First-principles data

LaIrIn2 (space group Cmcm)
functional: r2SCAN
remark: metallic, and in good metals electrons carry most of the heat
ratio of bulk modulus to shear modulus: 3.31
longitudinal wave velocity: 3.56 km s⁻¹
transverse sound velocity: 1.65 km s⁻¹
average sound velocity: 1.86 km s⁻¹
Debye temperature: 194 K
glass limit of κ_lat: 0.47 W m⁻¹ K⁻¹

Sc2AuGe2 (space group P4/mbm)
functional: r2SCAN
remark: metallic, and in good metals electrons carry most of the heat
ratio of bulk modulus to shear modulus: 1.95
longitudinal wave velocity: 4.81 km s⁻¹
transverse sound velocity: 2.66 km s⁻¹
average sound velocity: 2.96 km s⁻¹
Debye temperature: 333 K
glass limit of κ_lat: 0.81 W m⁻¹ K⁻¹

SrCa4InAl5 (space group P-6m2)
functional: r2SCAN
remark: metallic, and in good metals electrons carry most of the heat
ratio of bulk modulus to shear modulus: 1.71
longitudinal wave velocity: 5.10 km s⁻¹
transverse sound velocity: 2.92 km s⁻¹
average sound velocity: 3.25 km s⁻¹
Debye temperature: 325 K
glass limit of κ_lat: 0.69 W m⁻¹ K⁻¹

Nd3CuSnS7 (space group P63)
functional: r2SCAN
ratio of bulk modulus to shear modulus: 2.25
longitudinal wave velocity: 4.22 km s⁻¹
transverse sound velocity: 2.23 km s⁻¹
average sound velocity: 2.49 km s⁻¹
Debye temperature: 261 K
glass limit of κ_lat: 0.60 W m⁻¹ K⁻¹

La8Zn2Ga (space group C2/m)
functional: r2SCAN
remark: metallic, and in good metals electrons carry most of the heat
ratio of bulk modulus to shear modulus: 2.91
longitudinal wave velocity: 2.82 km s⁻¹
transverse sound velocity: 1.37 km s⁻¹
average sound velocity: 1.54 km s⁻¹
Debye temperature: 146 K
glass limit of κ_lat: 0.31 W m⁻¹ K⁻¹

PtS2 (space group R-3m)
functional: r2SCAN+rVV10
ratio of bulk modulus to shear modulus: 1.71
longitudinal wave velocity: 3.42 km s⁻¹
transverse sound velocity: 1.96 km s⁻¹
average sound velocity: 2.18 km s⁻¹
Debye temperature: 242 K
glass limit of κ_lat: 0.57 W m⁻¹ K⁻¹

Bi3InSe6 (space group P21/m)
functional: r2SCAN+rVV10
ratio of bulk modulus to shear modulus: 1.58
longitudinal wave velocity: 2.81 km s⁻¹
transverse sound velocity: 1.64 km s⁻¹
average sound velocity: 1.82 km s⁻¹
Debye temperature: 178 K
glass limit of κ_lat: 0.36 W m⁻¹ K⁻¹

ZrFe2P2 (space group I4/mmm)
functional: r2SCAN
remark: metallic, and in good metals electrons carry most of the heat
ratio of bulk modulus to shear modulus: 1.52
longitudinal wave velocity: 7.39 km s⁻¹
transverse sound velocity: 4.37 km s⁻¹
average sound velocity: 4.84 km s⁻¹
Debye temperature: 620 K
glass limit of κ_lat: 1.7 W m⁻¹ K⁻¹